RuNi3Ti4 (P4/mmm, tetragonal) was studied in r²SCAN, where its Ti-3d N(E_F) per eV per Ti atom equals 0.87, its Ni-3d N(E_F) per eV per Ni atom equals 0.54 and its Ru-4d N(E_F) per eV per Ru atom equals 0.21. BaMg2P2O8 (P-3, trigonal) was studied in r²SCAN (remark: has imaginary modes), where its maximum imaginary frequency in the phonon spectrum (given as negative) equals -33 cm-1, its phonon cutoff frequency equals 1258 cm-1 and its highest Γ-point LO phonon wavenumber equals 1258 cm-1. Within r²SCAN+rVV10, hexagonal AuSn(0001)/cubic ZnS(110) is found to have a shortest film–substrate distance of 2.46 Å. Within HSE, BaCa2F7 (C2/m) is found to have a max abs(m) in F atomic spheres of 0.59 Bohr magnetons. YScH2ClI3 (P3m1) was studied in r²SCANh, where its computed energy gap equals 3.0 eV. Within r²SCAN, LiGdW2O8 (P2/c) is found to have a Gd quadrupolar coupling magnitude of 430 MHz, a highest nuclear quadrupole resonance frequency of gadolinium of 241 MHz, an electric field gradient V_zz at W of -25.5 ×10²¹ V/m² and a W quadrupolar asymmetry parameter η_Q of 0.91. Within HSE, CsCuUSe3 (Cmcm) is found to have an electronic dielectric constant of 5.88, a refractive index (RI) of 2.43, a linear birefringence of 0.518, an electronic zero-frequency reflectivity R(0) of 0.173 and an electronic polarizability of 25.7 Å³ per formula unit. Mg2Ga2Te2S3 (P-3m1) was studied in r²SCAN+rVV10, where its one-dimensional rms displacement of Mg atoms at 298 K equals 0.123 Å, its one-dimensional rms displacement of Ga atoms at 298 K equals 0.113 Å, its one-dimensional rms displacement of Te atoms at 298 K equals 0.110 Å and its one-dimensional rms displacement of S atoms at 298 K equals 0.111 Å. Within r²SCAN, Heusler BiPd2Y is found to have a per-atom electron population of the occupied Y(4d) states of 2.0, an occupied Y 4d band center relative to the Fermi level of -2.97 eV, a per-atom electron population of the occupied Pd(4d) states of 9.4, an occupied Pd 4d band center relative to the Fermi level of -3.13 eV, a per-atom electron population of the occupied Bi(6s) states of 1.7 and an occupied Bi 6s band center relative to the Fermi level of -11.50 eV. Holes in Cs2NaSmCl6 (Fm-3m) was studied in HSE, where its absolute Seebeck coefficient S(T = 900 K) at doping level N = 1e+18 cm⁻³ equals 839 μV K⁻¹, its absolute Seebeck coefficient S(T = 900 K) at doping level N = 1e+19 cm⁻³ equals 640 μV K⁻¹, its absolute Seebeck coefficient S(T = 900 K) at doping level N = 1e+20 cm⁻³ equals 442 μV K⁻¹ and its absolute Seebeck coefficient S(T = 900 K) at doping level N = 1e+21 cm⁻³ equals 245 μV K⁻¹. Within HSE, Zr4C3 (R-3m, rhombohedral) is found to have a computed energy gap of 0.0 eV. Within r²SCAN, Ta2La9PoO21 (P1, triclinic) is found to have a r2SCAN high-frequency relative permittivity of 4.52. Li(Zn) in Ga3ZnON3 (P1, triclinic) (on the 1a site, fractional coordinates 0.16, 0.82, 0.25) was studied in r²SCAN with HSE06 band edges (remark: further charges may be stable), where its unpaired-spin count for q = 0 equals 1 and its unpaired-spin count for q = -1 equals 0.00. Within r²SCAN+U, HfCuF6 (C2/m, monoclinic) is found to have a Bader partial charge averaged over Cu sites of 1.54 e, a Bader partial charge averaged over Hf sites of 2.94 e and a Bader partial charge averaged over F sites of -0.75 e. AlLiSiS4 (I-4, tetragonal) was studied in LDA, where its reflectivity at 58.4 nm (TDDFT) equals 7.9 %, its reflectivity at 30.4 nm (TDDFT) equals 0.19 %, its TDDFT absorption depth at 58.4 nm equals 23.0 nm and its TDDFT absorption depth at 30.4 nm equals 389.9 nm. InMoO3 (R-3) (temperature: 300) was studied in Boltzmann equation in r²SCAN+U (remark: without scattering by spins), where its mean phonon thermal conductivity κ_ph at 300 K calculated using r2SCAN with a Hubbard U correction equals 15.7 W/mK, its smallest principal value of the lattice thermal conductivity tensor at 300 K from the Boltzmann transport equation with r²SCAN+U equals 14.85 W/mK and its r2SCAN+U Boltzmann-transport phonon thermal conductivity anisotropy factor (highest/lowest direction) at T = 300 K equals 1.18.